Task: estimate the HSE06 with spin–orbit coupling result for electron transport in double perovskite strontium magnesium molybdenum oxide (I4/m, tetragonal).
Answer: highest power factor over relaxation time (300 K) 20 ×10¹⁰ W/(m K² s), highest power factor over relaxation time (600 K) 48 ×10¹⁰ W/(m K² s) and highest power factor over relaxation time (900 K) 62 ×10¹⁰ W/(m K² s)

Task: estimate the HSE06 with spin–orbit coupling result for electron transport in Zn2MgP2 (P-3m1, trigonal).
Answer: highest power factor over relaxation time (300 K) 16 ×10¹⁰ W/(m K² s), highest power factor over relaxation time (600 K) 52 ×10¹⁰ W/(m K² s) and highest power factor over relaxation time (900 K) 96 ×10¹⁰ W/(m K² s)

Q: What does HSE06 with spin–orbit coupling give for electron transport in TaCuAg2Te4 (P-42m, tetragonal)?
A: The highest power factor over relaxation time (300 K) is 12 ×10¹⁰ W/(m K² s), the highest power factor over relaxation time (600 K) is 25 ×10¹⁰ W/(m K² s) and the highest power factor over relaxation time (900 K) is 32 ×10¹⁰ W/(m K² s).

Task: estimate the HSE06 with spin–orbit coupling result for electron transport in Ga3AsTeSe2 (Cm, monoclinic).
Answer: highest power factor over relaxation time (with a coefficient of at least 100 microvolt per K, 300 K) 1.5 ×10¹⁰ W/(m K² s), highest power factor over relaxation time (with a coefficient of at least 100 microvolt per K, 600 K) 4.5 ×10¹⁰ W/(m K² s) and highest power factor over relaxation time (with a coefficient of at least 100 microvolt per K, 900 K) 17 ×10¹⁰ W/(m K² s)

Q: What does HSE06 with spin–orbit coupling give for electron transport in ScPdLaSe3 (P2_1/m, monoclinic)?
A: The highest power factor over relaxation time (300 K) is 4.5 ×10¹⁰ W/(m K² s), the highest power factor over relaxation time (600 K) is 11 ×10¹⁰ W/(m K² s) and the highest power factor over relaxation time (900 K) is 18 ×10¹⁰ W/(m K² s).

Q: What does HSE06 with spin–orbit coupling give for holes in KSbO2 (C2/c)?
A: The highest power factor over relaxation time (300 K) is 15 ×10¹⁰ W/(m K² s), the highest power factor over relaxation time (600 K) is 30 ×10¹⁰ W/(m K² s) and the highest power factor over relaxation time (900 K) is 40 ×10¹⁰ W/(m K² s).

Task: estimate the HSE06 with spin–orbit coupling result for electron transport in ZnMgSe2 (Pmn2_1, orthorhombic).
Answer: highest power factor over relaxation time (300 K) 1.7 ×10¹⁰ W/(m K² s), highest power factor over relaxation time (600 K) 4.6 ×10¹⁰ W/(m K² s) and highest power factor over relaxation time (900 K) 8.3 ×10¹⁰ W/(m K² s)

Q: What does HSE06 with spin–orbit coupling give for mobile holes (h⁺) in CuNaSe (P4/nmm, tetragonal)?
A: The highest power factor over relaxation time (with a coefficient of at least 100 microvolt per K, 300 K) is 13 ×10¹⁰ W/(m K² s).

Task: estimate the HSE06 with spin–orbit coupling result for mobile holes (h⁺) in beta-ThNa2F6.
Answer: highest power factor over relaxation time (300 K) 14 ×10¹⁰ W/(m K² s), highest power factor over relaxation time (600 K) 20 ×10¹⁰ W/(m K² s) and highest power factor over relaxation time (900 K) 21 ×10¹⁰ W/(m K² s)

Q: What does HSE06 with spin–orbit coupling give for electron transport in Cd2SiO4 (cadmium orthosilicate) (Fddd, orthorhombic)?
A: The highest power factor over relaxation time (300 K) is 2.4 ×10¹⁰ W/(m K² s), the highest power factor over relaxation time (600 K) is 6.6 ×10¹⁰ W/(m K² s) and the highest power factor over relaxation time (900 K) is 12 ×10¹⁰ W/(m K² s).

Q: What does HSE06 with spin–orbit coupling give for holes in Sn2As2Te5 (P-3m1)?
A: The highest power factor over relaxation time (300 K) is 22 ×10¹⁰ W/(m K² s), the highest power factor over relaxation time (600 K) is 37 ×10¹⁰ W/(m K² s) and the highest power factor over relaxation time (900 K) is 55 ×10¹⁰ W/(m K² s).

Q: What does HSE06 with spin–orbit coupling give for mobile holes (h⁺) in ZnSiAsP (Cc, monoclinic)?
A: The highest power factor over relaxation time (300 K) is 12 ×10¹⁰ W/(m K² s), the highest power factor over relaxation time (600 K) is 41 ×10¹⁰ W/(m K² s) and the highest power factor over relaxation time (900 K) is 75 ×10¹⁰ W/(m K² s).